{"compound": "tetragonal ErCrO4", "space_group": "#98", "method": "r2SCAN+U", "Curie temperature (Tc) without the contribution of 4f moments [K]": 47, "mean-field ordering temperature excluding 4f moments [K]": 67, "paramagnetic Curie temperature θp with 4f moments omitted [K]": 67, "energy span of the magnon dispersion [meV]": 66, "spin wave stiffness parameter Dsw [meV Å²]": 100, "exchange stiffness A [pJ/m]": 0.52}